Computed values

crystal; symmetry; case; method; result; measured
Mg3N2; Ia-3; -; HSE06 hybrid DFT; enthalpy of formation -0.78 eV/atom; formation enthalpy = -110.7 kcal/mol (from heat of explosion of lead azide-metal powder mixtures, explosion calorimetry)
HgS₂Zn; No. 31; -; r2SCAN meta-GGA; "frequency of the most intense IR-active phonon 236 cm⁻¹; intensity of the strongest IR band 391 km/mol; ΣI_IR 1280 km/mol; ω_LO,max 327 cm⁻¹"; -
As₂Mo₂P; No. 44; ordering with Imm2 symmetry, 30% of pairs unlike; r2SCAN meta-GGA; "a-axis length 3.397 Å; unit-cell edge length b 17.09 Å; unit-cell parameter c 5.880 Å; D_calc 7.254 g/cc; average nearest-neighbor distance ⟨d_NN⟩ 2.393 Å"; -
Ce₂HfLiS₅; No. 36; -; r2SCAN meta-GGA; "5d orbital population per Ce atom (occupied states) 1.7; 4f orbital population per Ce atom (occupied states) 1.3; normalized first moment of the occupied Ce 4f projected density of states about E_F -0.87 eV; 5d orbital population per Hf atom (occupied states) 2.7; 3p orbital population per S atom (occupied states) 4.7; normalized first moment of the occupied S 3p projected density of states about E_F -4.33 eV"; -